First-principles data

1. FeZnAl$_2$ (P4/mmm): DFT (r2SCAN) field gradient Vzz (Al) 0.28 ×10²¹ V/m², field gradient's asymmetry (Al) 0.00, quadrupole coupling size (Al) 0.987 MHz, highest NQR line (Al) 0.296 MHz
2. Sn$_3$Ge$_5$ (P$\bar{4}$m2), biaxial ε$_∥$ = +1.5%, (110) plane: DFT (r2SCAN) lowest optical phonon at the zone centre (negative if imaginary) 52.95 cm⁻¹
3. TiNbCoSi$_2$ (I$\bar{4}$m2), P = 7.5 GPa: DFT (r2SCAN) volume 14.6 Å³/atom
4. La4AmN5 (I4): DFT (r2SCAN) electrons per atom (filled shells, La 5d) 1.4, band centre from the Fermi level (filled shells, La 5d) -2.21 eV, electrons per atom (filled shells, La 4f) 0.2, band centre from the Fermi level (filled shells, La 4f) -1.81 eV, electrons per atom (filled shells, Am 6d) 1.5, band centre from the Fermi level (filled shells, Am 6d) -2.26 eV
5. Fr$_2$HgPo$_2$ (C2/m): r2SCAN+rVV10 energy above hull 24 meV/atom, density 6.87 g/cm³, formation energy with spin-orbit coupling -0.688 eV/atom
6. TaNbMo$_2$P$_4$ (Amm2): DFT-LDA theoretical band gap 0.00 eV
7. Np(OH)$_2$Cl (P2$_1$/m): r2SCAN shifted to the HSE06 gap refractive index at 589 nm (nearly perpendicular to the bc plane) 1.86, refractive index at 589 nm (at 8° from c) 1.90, refractive index at 589 nm (at 6° from b) 1.92
8. LiBaHg$_2$F$_8$ (P$\bar{1}$): hybrid DFT (HSE06) theoretical gap of one spin 4.74 eV
9. CaCo$_2$GeP (I4mm): r2SCAN with spin–orbit coupling magnetic anisotropy constant 0.16 MJ/m³, magnetic anisotropy energy 0.038 meV per magnetic atom
10. K$_3$Tl$_3$GeBr$_8$ (R$\bar{3}$m): r2SCAN+rVV10 volume 36.9 Å³/atom
11. BaTmFe$_4$O$_7$ (P2$_1$): r2SCAN+U and HSE06 highest polar longitudinal frequency 653 cm-1
12. stannite CuZn$_2$GaSe$_4$ (I$\bar{4}$2m), Li substitutional on Zn (Li$_{\mathrm{Zn}}$), under the most favorable growth conditions for the defect: r2SCAN with HSE06 band edges formation energy with Fermi level in mid gap 0.04 eV
13. V$_7$Ru$_6$B$_8$ (P6/m): DFT (r2SCAN) plasma frequency 2.41 eV, rms Fermi velocity 2.45 ×10⁵ m/s, resistivity times mean free path 22.8 ×10⁻¹⁶ Ω m², lowest plasma frequency 1.54 eV, highest plasma frequency 3.57 eV, resistivity times mean free path along best axis 11.3 ×10⁻¹⁶ Ω m²
14. InAlPSb (P3m1): QSGW theoretical smallest direct gap 1.066 eV
15. Li2MoF6 (P312): DFT (PBEsol) net moment 0.22 μB/atom
16. Y2Co2SiC (Immm): r2SCAN with spin–orbit coupling orbital moments (spins along [210], Co) 0.034 μB
17. ZnAl$_2$SeS$_3$ (P1): DFT (r2SCAN) powder d 7.17 pm/V, largest d with pump and harmonic polarised alike 10.8 pm/V, Miller ratio 0.115 pm/V
18. Ta$_3$Co$_2$Rh$_3$ (Cmmm): DFT-LDA density of states within about 0.4 eV of the Fermi level 0.864 states/eV per atom
19. α-FeP4 (P21/c), holes: r2SCAN with spin–orbit coupling (remark: The undoped crystal's own electrons and holes change the coefficient by 10 μV/K or more up to 10¹⁸ per cm³ at 900 K, and the second set's often at heavier doping and lower temperature too. Those values hang on the gap, and on giving electrons and holes the same relaxation time. r2SCAN usually makes a gap too narrow) Seebeck coefficient at 600 K (doping 1e+18 per cm³) 704 μV/K, Seebeck coefficient at 600 K (doping 1e+19 per cm³) 506 μV/K, Seebeck coefficient at 600 K (doping 1e+20 per cm³) 311 μV/K, Seebeck coefficient at 600 K (doping 1e+21 per cm³) 137 μV/K
20. Rh4NiCu (P3m1), -0.8% uniaxial strain along [0001]: SCAN+rVV10 density of states within about 0.2 eV of the Fermi level 1.181 states/eV per atom, spin polarisation near the Fermi level -3.69 %, largest spin moment on one atom 1.004 μB
21. SrAl$_2$Ge$_2$ (P$\bar{3}$m1): HSE06 with spin–orbit coupling undoped conductivity over relaxation time (a, 300 K) 7.5 ×10¹⁸ per Ω m s, undoped conductivity over relaxation time (a, 600 K) 13 ×10¹⁸ per Ω m s, undoped conductivity over relaxation time (a, 900 K) 20 ×10¹⁸ per Ω m s, undoped conductivity over relaxation time (c, 300 K) 2.3 ×10¹⁸ per Ω m s, undoped conductivity over relaxation time (c, 600 K) 4.1 ×10¹⁸ per Ω m s, undoped conductivity over relaxation time (c, 900 K) 6.6 ×10¹⁸ per Ω m s
22. Mg$_3$RuPd$_2$Pb$_3$ (P$\bar{6}$2m): TM theoretical band gap 0.00 eV
23. PbY6O12 (P-1): DFT (r2SCAN) mean electron mass 1.90 m_e
24. Zr$_2$Co$_2$Ni (Immm): EAM (force field) lowest optical phonon at the zone centre (negative if imaginary) 70.28 cm⁻¹